Simulation summary

cubic BaSrAuAs (space group No. 216) (for T = 300 K) was studied in r²SCAN+rVV10, where its phonon thermal conductivity (κ<sub>ph</sub>) equals 0.96 W/m-K, its isotopically pure lattice thermal conductivity equals 0.97 W/m-K, its κ<sub>L</sub> at 100 nm grain size equals 0.81 W/m-K, its lattice heat diffusivity equals 0.69 mm²/s, its volumetric heat capacity at constant volume equals 1.40 MJ/(m³ K) and its heat-capacity-weighted anharmonic linewidth (% of frequency) equals 4.0.

HfTiAl6 (space group P4/mmm) was studied in r2SCAN, where its ρλ along the worst axis equals 9.75 ×10⁻¹⁶ Ω m².

hexagonal NpHCl<sub>2</sub> (space group No. 194) was studied in r²SCAN+rVV10, where its energy above the ground-state hull equals 9 meV atom⁻¹, its crystal binding energy relative to isolated atoms equals 4.35 eV per atom, its ρ equals 6.05 g/cm^3 and its E<sub>form</sub> (SOC) equals -1.830 eV per atom.

Within r²SCAN+rVV10, rhombohedral BTe (space group No. 166) (for T = 600 K) is found to have a phonon thermal conductivity in the a direction inside one 100 nm grain of 21 W/m-K, an intragrain lattice thermal conductivity along b for a grain size of 100 nm of 21 W/m-K and a lattice contribution to the thermal conductivity along c within one grain of size 100 nm of 0.62 W/m-K.

rhombohedral La<sub>2</sub>AsS (space group No. 166) was studied in r²SCAN+rVV10, where its magnitude of the As quadrupole coupling constant equals 9.19 MHz, its position of the highest-frequency peak in the arsenic NQR spectrum equals 4.60 MHz, its V<sub>zz</sub>(S) equals -0.81 ×10²¹ V/m², its EFG asymmetry parameter η at the S site equals 0.00, its magnitude of the S quadrupole coupling constant equals 1.36 MHz and its position of the highest-frequency peak in the sulfur NQR spectrum equals 0.679 MHz.

Within r2SCAN, monoclinic Y<sub>2</sub>Ti<sub>3</sub>Ge<sub>4</sub> (space group No. 14) is found to have a magnetization of 0.16 T and a degree of spin polarisation at the Fermi energy of 6 %.

Within r2SCAN, rhombohedral Mg<sub>3</sub>MnRh<sub>3</sub> (space group No. 166) is found to have a ρλ along the worst axis of 16.2 ×10⁻¹⁶ Ω m².

Iron substituting for magnesium (FeMg) in orthorhombic MgZn<sub>2</sub>S<sub>3</sub> (space group No. 44) (in the growth regime where the defect forms most readily) was studied in r²SCAN with HSE06 band edges, where its ΔE<sub>f</sub>(q = +1) with the Fermi energy at the VBM equals -1.10 eV, its ΔE<sub>f</sub>(q = 0) with the Fermi energy at the VBM equals 0.18 eV and its ΔE<sub>f</sub>(q = -1) with the Fermi energy at the VBM equals 3.42 eV.

monoclinic Fe<sub>2</sub>Ni<sub>3</sub>Ir<sub>5</sub> (space group No. 12) was studied in r2SCAN, where its theoretical band gap equals 0.00 eV.

Within r2SCAN, tetragonal YMgRh<sub>4</sub>Ga<sub>2</sub> (space group No. 123) is found to have an average net Bader charge per Y atom of 1.61 e, an average net Bader charge per Mg atom of 1.60 e, an average net Bader charge per Rh atom of -0.97 e and an average net Bader charge per Ga atom of 0.33 e.

rhombohedral Cu<sub>3</sub>ZnCr<sub>8</sub>Se<sub>16</sub> (space group No. 160) was studied in r2SCAN, where its rms atomic displacement of copper per Cartesian direction at 298 K equals 0.099 Å, its rms atomic displacement of zinc per Cartesian direction at 298 K equals 0.098 Å, its rms atomic displacement of chromium per Cartesian direction at 298 K equals 0.086 Å and its rms atomic displacement of selenium per Cartesian direction at 298 K equals 0.086 Å.

As on Ga's site next to Si on Ga's site in zinc-blende GaAs (space group F-43m) was studied in HSE06 (remark: shallow levels aren't counted), where its highest charge state in which the defect is stable equals 3 e and its minimum stable charge equals 1 e.